Computed values

Within r2SCAN+rVV10, NiAs-type PtBi is found to have a unit cell volume of 90.72 Å³ and a number of formula units Z of 2.
Ga2O3 (space group #152) was studied in vdW-DF-C09, where its unit-cell volume equals 194.9 Å³, its number of atoms in the cell equals 15 and its volume per atom equals 12.99 Å³.
Within r2SCAN, In2AlSb3 (space group #44) is found to have a conventional cell volume of 397.9 Å³ and a number of formula units Z of 2.
Sr2HfZrO6 (space group P21/c) was studied in MACE-MPA-0 (machine-learned potential), where its cell volume V equals 282.5 Å³ and its number of formula units Z equals 2.
Within r2SCAN, YRhGe2 (space group #63) is found to have a volume of the unit cell (16 atoms) of 306.1 Å³.
In2HgTe2 (space group P21/m) was studied in HSE06, where its volume of the unit cell (Z = 2) equals 311.8 Å³.
Within SevenNet-0 (machine-learned potential), UPdAu4 (space group F-43m) is found to have a unit cell volume (Z = 4) of 478.3 Å³.
CeYTe3 (space group #63) was studied in r2SCAN+rVV10, where its volume of the unit cell (Z = 4) equals 665.0 Å³.
GaAlP2 (space group #115) was studied in PET-OMAD-S (machine-learned potential), where its conventional cell volume (4 atoms) equals 81.17 Å³.
Ag3Ge2 (space group #74) was studied in r2SCAN, where its cell volume (160 atoms) equals 3136 Å³.
Within WC, ZrIrCuIn (space group #216) is found to have a unit cell volume of 267.0 Å³ and a number of atoms in the cell of 16.
Within r2SCAN, RaSrBiAsO6 (space group R3) is found to have a conventional cell volume (hexagonal axes, Z = 3) of 431.8 Å³ and a volume per atom of 14.39 Å³.
CGe2Pb4Si (space group #121) was studied in HSE06, where its unit cell volume equals 438.1 Å³ and its number of formula units Z equals 2.
Pt3Cd3In2 (space group #25) was studied in MACE-MPA-0 (machine-learned potential), where its conventional cell volume equals 151.0 Å³ and its number of atoms in the cell equals 8.
Within PBE, MgZrO3 (space group I4/mcm) is found to have a cell volume V (Z = 4) of 252.3 Å³ and a volume per atom of 12.62 Å³.
Within MACE-MPA-0 (machine-learned potential), LuYO4 (space group Cm) is found to have a unit-cell volume (Z = 2) of 152.9 Å³ and a volume per atom of 12.74 Å³.
Within PBEsol, InAlN2 (space group P3m1) is found to have a volume of the unit cell of 103.3 Å³ and a number of atoms in the cell of 8.
GaSiO2(BO3) (space group P21/c) was studied in r2SCAN, where its cell volume (32 atoms) equals 354.9 Å³.
CaGa2H2 (space group #164) was studied in PET-OMat-S (machine-learned potential), where its volume of the conventional unit cell (Z = 1) equals 72.24 Å³.
Within PBEsol, CsKMg2As2 (space group #99) is found to have a cell volume of 172.1 Å³, a number of formula units Z of 1 and a volume per atom of 28.69 Å³.
Within r2SCAN, LaNbO4 (space group I41/a) is found to have a cell volume V of 339.8 Å³, a number of atoms in the cell of 24 and a volume per atom of 14.16 Å³.
Cu2Ni3Pd2 (space group Cm) was studied in MACE-MPA-0 (machine-learned potential), where its unit-cell volume equals 176.6 Å³, its number of formula units Z equals 2 and its volume per atom equals 12.61 Å³.
Within r2SCAN, Sc2NbZn (space group P4/mmm) is found to have a volume of the conventional unit cell of 78.09 Å³ and a number of formula units Z of 1.
Within PBEsol, MgAuO2 (space group #12) is found to have a cell volume V (16 atoms) of 192.0 Å³.
Within PBEsol, CdPbTe2 (space group P3m1) is found to have a cell volume of 158.0 Å³ and a number of atoms in the cell of 4.
Within PBEsol+U, Sr2BiTaO6 (space group #225) is found to have a cell volume (Z = 4) of 613.6 Å³ and a volume per atom of 15.34 Å³.
Within SevenNet-0 (machine-learned potential), Sr3Hf2NbO9 (space group P4/mmm) is found to have a unit cell volume of 211.0 Å³, a number of atoms in the cell of 15 and a volume per atom of 14.07 Å³.
NiSi2 (space group #225) was studied in PBE, where its unit cell volume equals 161.3 Å³ and its number of formula units Z equals 4.
rhombohedral Ba2BiTaO6 was studied in RPBE, where its unit cell volume (hexagonal axes, 30 atoms) equals 500.1 Å³ and its volume per atom equals 16.67 Å³.
Lu3ScO6 (space group #148) was studied in PBEsol, where its volume of the conventional unit cell (hexagonal axes) equals 796.6 Å³, its number of formula units Z equals 6 and its volume per atom equals 13.28 Å³.
LaPtSb (space group P63/mmc) was studied in r2SCAN, where its conventional cell volume (Z = 2) equals 153.3 Å³.
Within r2SCAN, Lu (space group P63/mmc) is found to have a cell volume V of 57.99 Å³ and a number of atoms in the cell of 2.